| compound | symmetry | method | result |
|---|---|---|---|
| orthorhombic Cr3CuAgO7 | Fmmm, orthorhombic | PBE+U | cell volume (Z = 8) 1062 Å³; volume per atom 11.06 Å³ |
| RuBiSb | P21/c | DFT (r2SCAN) | unit-cell volume (12 atoms) 273.4 Å³ |
| triclinic PbCdCu2SeS3 | P1, triclinic | DFT (r2SCAN) | unit cell volume 183.0 Å³; number of atoms in the cell 8; volume per atom 22.88 Å³ |
| Li4SrCu3F12 | Im-3 | DFT (r2SCAN) | unit cell volume 406.8 Å³; number of formula units Z 2; volume per atom 10.17 Å³ |
| monoclinic GeAsTe3 | P2_1/m, monoclinic | r2SCAN+rVV10 | unit cell volume 286.5 Å³; number of atoms in the cell 10; volume per atom 28.65 Å³ |
| orthorhombic ZnHg2MgTe4 | Pmm2, orthorhombic | MACE-MPA-0 (machine-learned potential) | volume of the conventional unit cell 276.8 Å³; number of formula units Z 1 |
| MnCo2Zn3 | Cmmm | PET-OMat-S (machine-learned potential) | unit cell volume 151.7 Å³; number of atoms in the cell 12 |
| Mg2Bi | P6/mmm | PET-OMat-S (machine-learned potential) | unit cell volume 78.83 Å³; number of formula units Z 1; volume per atom 26.28 Å³ |